Calculated properties

Within r2SCAN + SOC, Bi2OSr4 [P2_1/m] (remark: The undoped crystal's own electrons and holes change the coefficient by 10 μV/K or more up to 10¹⁹ per cm³ at 600 K and up to 10²⁰ at 900 K, and the second set's often at heavier doping and lower temperature too. Those values, of which some even have their sign reversed, hang on the gap, and on giving electrons and holes the same relaxation time. r2SCAN usually makes a gap too narrow. HSE06 gives these bands a gap of 0.14 eV) is found to have an intrinsic Seebeck coefficient along the direction of highest electrical conductivity at 300 K of -73 μV K⁻¹, an intrinsic Seebeck coefficient along the direction of highest electrical conductivity at 600 K of -132 μV K⁻¹, an intrinsic Seebeck coefficient along the direction of highest electrical conductivity at 900 K of -165 μV K⁻¹, an intrinsic S at T = 300 K along the principal axis with the second-largest σ of -248 μV K⁻¹, an intrinsic S at T = 600 K along the principal axis with the second-largest σ of -192 μV K⁻¹ and an intrinsic S at T = 900 K along the principal axis with the second-largest σ of -155 μV K⁻¹.
Within r²SCAN, Al3As2In4P5 [R3m] is found to have an E_f of -0.49 eV per atom.
Within r2SCAN+rVV10+SOC, the neutral Pt_Rh defect in Mo2PtRh [P4/mmm] (32-site supercell) is found to have an electronic DOS in a window of about ±0.4 eV centered on the Fermi energy of 0.695 states/eV per atom.
AgAl8Pd2 [C2/m] was studied in r²SCAN, where its elastic stiffness constant C11 equals 200 GPa, its elastic stiffness constant C12 equals 79.8 GPa, its elastic stiffness constant C13 equals 72.8 GPa, its elastic stiffness constant C22 equals 153 GPa, its elastic stiffness constant C23 equals 77.2 GPa and its elastic stiffness constant C33 equals 204 GPa.
Within PET-OMat-S (machine-learned potential), Al2Cs2P2S [C2/m] (ε_biax = +2% in the (001) plane) is found to have a lowest Γ-point phonon frequency excluding acoustic modes (imaginary reported as negative) of 45.42 1/cm.
Within HSE06 + SOC, p-type conduction in AgCa2ScTe4 [P2/m] is found to have a maximum power factor divided by relaxation time at 300 K of 4.2 ×10¹⁰ W/(m K² s), a maximum power factor divided by relaxation time at 600 K of 12 ×10¹⁰ W/(m K² s) and a maximum power factor divided by relaxation time at 900 K of 22 ×10¹⁰ W/(m K² s).
Within HSE06 + SOC, p-type conduction in AgBiCa [P6_3/mmc] is found to have a thermoelectric power at 300 K and a carrier density of 1e+18 cm⁻³ of -34 μV K⁻¹, a thermoelectric power at 300 K and a carrier density of 1e+19 cm⁻³ of -34 μV K⁻¹ and a thermoelectric power at 300 K and a carrier density of 1e+20 cm⁻³ of -23 μV K⁻¹.
CaLaMnO6Ru [Pc] was studied in HSE, where its calculated band gap equals 0.84 eV.
The O_Bi defect in Ba2Bi2Mg [Cmc2_1] (4a site, fractional coordinates 0, 0.17, 0.73, growth limit where the defect forms most readily) was studied in r2SCAN+rVV10 with HSE06 band edges, where its ΔH_f (E_F = E_VBM + E_g/2) equals 2.46 eV.
Within r²SCAN, Sc3MgC [Pm-3m] is found to have an electronic density of states at the Fermi level N(E_F) of 0.47 per eV per atom.
MgMoPt2 [P4/mmm] was studied in r²SCAN, where its Fermi-level density of states g(E_F) in the presence of SOC equals 0.49 per eV per atom.
Within r²SCAN, AgCuHfSe3 [Cmcm] is found to have an E(VB) − E(VB−1) of 0.23 eV.